Within an optimally tuned hybrid (PBE-based), BIBO (BiB3O6) is found to have an optimally tuned short-range exact-exchange fraction of 36.8 % and a position variance ⟨r²⟩ − ⟨r⟩² of the tuning Wannier function of 0.85 Å².

Within an optimally tuned hybrid (PBE-based), CdSO4 (space group P6222) is found to have an optimally tuned short-range exact-exchange fraction of 37.9 % and a position variance ⟨r²⟩ − ⟨r⟩² of the tuning Wannier function of 3.35 Å².

Within an optimally tuned hybrid (PBE-based), Nb2O3BrCl3 (space group Pna21) is found to have an optimally tuned short-range exact-exchange fraction of 43.6 % and a position variance ⟨r²⟩ − ⟨r⟩² of the tuning Wannier function of 1.84 Å².

HgGa2Se4 (space group I-42m) was studied in an optimally tuned hybrid (PBE-based), where its optimally tuned short-range exact-exchange fraction equals 28.3 % and its position variance ⟨r²⟩ − ⟨r⟩² of the tuning Wannier function equals 2.68 Å².

Within an optimally tuned hybrid (PBE-based), K2Pb2O3 (space group R32) is found to have an optimally tuned short-range exact-exchange fraction of 23.5 % and a position variance ⟨r²⟩ − ⟨r⟩² of the tuning Wannier function of 4.59 Å².

TeSe (space group P3221) was studied in an optimally tuned hybrid (PBE-based), where its optimally tuned short-range exact-exchange fraction equals 23.4 % and its position variance ⟨r²⟩ − ⟨r⟩² of the tuning Wannier function equals 3.78 Å².